DFT results

According to DFT (r2SCAN), the zirconium copper silicide ZrCuSi2 (space group I4/mmm, #139) has an electronic DOS at the Fermi energy of 0.29 per eV per atom.

According to DFT (r2SCAN), the strontium nickel phosphide Sr2Ni3P3 (space group Immm, #71) has an electronic DOS at the Fermi energy of 0.45 per eV per atom.

At the r2SCAN+rVV10 level, Y6PTe3S2 (space group C2/m, #12) shows an electronic DOS at the Fermi energy of 0.30 per eV per atom.

According to DFT (r2SCAN), the barium copper gallium silicide Ba2Cu6GaSi (space group R-3m, #166) has an electronic DOS at the Fermi energy of 0.45 per eV per atom.